{"formula": "Cr7Ge", "sg": "Pm-3, No. 200", "xc": "GAM", "cell volume V (8 atoms) [Å³]": 93.79, "volume per atom [Å³]": 11.72}
{"formula": "Pb4GaTaO8", "sg": "Cmmm, No. 65", "xc": "r2SCAN", "cell volume V (Z = 2) [Å³]": 402.2, "volume per atom [Å³]": 14.36}
{"formula": "Ti3Mo5", "sg": "Im-3m, No. 229", "xc": "SCAN+rVV10", "cell volume V (16 atoms) [Å³]": 246.9}
{"formula": "SiO2 (silicon(IV) oxide)", "sg": "C2, No. 5", "xc": "PBEsol", "cell volume V [Å³]": 348.0, "number of formula units Z": 8}
{"formula": "InP (indium monophosphide)", "xc": "r2SCAN+D4", "cell volume V (8 atoms) [Å³]": 203.9, "volume per atom [Å³]": 25.48}
{"formula": "SnCuO2", "sg": "P4mm, No. 99", "xc": "LDA", "cell volume V [Å³]": 58.48, "number of atoms in the cell": 4}
{"formula": "Pd2LiBi", "sg": "Fm-3m, No. 225", "xc": "PBEsol", "cell volume V (16 atoms) [Å³]": 268.2}
{"formula": "K2Bi4O11", "sg": "R-3c", "xc": "r2SCAN", "cell volume V (hexagonal axes) [Å³]": 1454, "number of formula units Z": 6}